First-principles data

Compound, Space group, Theory, Result
BiHf4P2Sb, P-6m2, r2SCAN, energy above the convex hull 0.0 meV/atom; atomization energy per atom 5.64 eV per atom; electronic density of states at the Fermi level N(EF) 0.22 per eV per atom; bare linear specific-heat coefficient γb 4.08 mJ/(mol K²); density 11 g cm⁻³; formation energy per atom including spin-orbit coupling -1.006 eV per atom
AuSnAs, C2, r2SCAN+rVV10, energy above the convex hull 24 meV/atom; atomization energy per atom 3.53 eV per atom; electronic density of states at the Fermi level N(EF) 0.014 per eV per atom; bare linear specific-heat coefficient γb 0.09 mJ/(mol K²); density 8.86 g cm⁻³; formation energy per atom including spin-orbit coupling -0.090 eV per atom
FePtAl2 intermetallic, Fm-3m, r2SCAN, energy above the convex hull 75 meV/atom; atomization energy per atom 5.07 eV per atom; electronic density of states at the Fermi level N(EF) 0.32 per eV per atom; bare linear specific-heat coefficient γb 3.04 mJ/(mol K²); density 9.59 g cm⁻³; formation energy per atom including spin-orbit coupling -0.678 eV per atom
Ba8Zn2In3 intermetallic, P2/m, r2SCAN, energy above the convex hull 83 meV/atom; atomization energy per atom 2.32 eV per atom; electronic density of states at the Fermi level N(EF) 0.67 per eV per atom; bare linear specific-heat coefficient γb 20.5 mJ/(mol K²); density 4.86 g cm⁻³
Fe4CuZn4 intermetallic, I4/mmm, r2SCAN, energy above the convex hull 33 meV/atom; atomization energy per atom 3.18 eV per atom; electronic density of states at the Fermi level N(EF) 0.43 per eV per atom; bare linear specific-heat coefficient γb 9.18 mJ/(mol K²); density 8.07 g cm⁻³
CuAu5Al intermetallic, Cmcm, r2SCAN, energy above the convex hull 57 meV/atom; atomization energy per atom 3.63 eV per atom; electronic density of states at the Fermi level N(EF) 0.25 per eV per atom; bare linear specific-heat coefficient γb 4.06 mJ/(mol K²); density 15.09 g cm⁻³; formation energy per atom including spin-orbit coupling -0.127 eV per atom
TaNbPdAu intermetallic, P4mm, r2SCAN, energy above the convex hull 77 meV/atom; atomization energy per atom 5.69 eV per atom; electronic density of states at the Fermi level N(EF) 1.06 per eV per atom; bare linear specific-heat coefficient γb 10.00 mJ/(mol K²); density 14.07 g cm⁻³; formation energy per atom including spin-orbit coupling -0.232 eV per atom
Sr2Ag2Sn intermetallic, C2/c, r2SCAN, energy above the convex hull 10 meV/atom; atomization energy per atom 3.00 eV per atom; electronic density of states at the Fermi level N(EF) 0.16 per eV per atom; bare linear specific-heat coefficient γb 1.85 mJ/(mol K²); density 6.09 g cm⁻³; formation energy per atom including spin-orbit coupling -0.487 eV per atom
Sr4CaMg intermetallic, C2/c, r2SCAN, energy above the convex hull 79 meV/atom; atomization energy per atom 1.79 eV per atom; electronic density of states at the Fermi level N(EF) 1.07 per eV per atom; bare linear specific-heat coefficient γb 15.06 mJ/(mol K²); density 2.29 g cm⁻³
Li6Bi2O7, P21/c, r2SCAN, energy above the convex hull 44 meV/atom; atomization energy per atom 3.95 eV per atom; electronic density of states at the Fermi level N(EF) 0.02 per eV per atom; bare linear specific-heat coefficient γb 0.8 mJ/(mol K²); density 5.46 g cm⁻³; formation energy per atom including spin-orbit coupling -1.622 eV per atom
Sc4RuCu2Ga, R-3m, r2SCAN, energy above the convex hull 0.0 meV/atom; atomization energy per atom 4.62 eV per atom; electronic density of states at the Fermi level N(EF) 0.54 per eV per atom; bare linear specific-heat coefficient γb 10.24 mJ/(mol K²); density 5.75 g cm⁻³
Nb6GaSn intermetallic, Amm2, r2SCAN, energy above the convex hull 43 meV/atom; atomization energy per atom 5.80 eV per atom; electronic density of states at the Fermi level N(EF) 0.56 per eV per atom; bare linear specific-heat coefficient γb 10.48 mJ/(mol K²); density 8.60 g cm⁻³; formation energy per atom including spin-orbit coupling -0.212 eV per atom